Calculated properties

With DFT (r2SCAN), we obtain for Mg4IrBi (C2/c) an atomic volume of 24.5 Å3/atom.
Calculations on Hg₆Cs₂S₇ (#102) (using the r2SCAN-rVV10 relaxed structure) with evGW0 yield a calculated energy band gap of 1.83 eV. Experimentally, it has a band gap of 1.63 eV (single crystal, direct, undoped).